compound	space group	theory	energy above hull [meV/atom]	cohesive energy [eV/atom]	density [g/cm³]	experimental value
BaS	Pm3̄m	r2SCAN+rVV10	158	4.94	5.08	BaS (Fm-3m): cohesive energy 918 kJ/mol (heats of formation), density 4.25 g/cm³ (given as specific gravity)